At the HSE06 level, Ag₂BiF₅ (#62) shows a computed band gap of 4.5 eV.
At the PBEsol0 level, C₁₄H₁₂Br₄ (#2) (at 0.5 GPa) shows a computed band gap of 4.0 eV.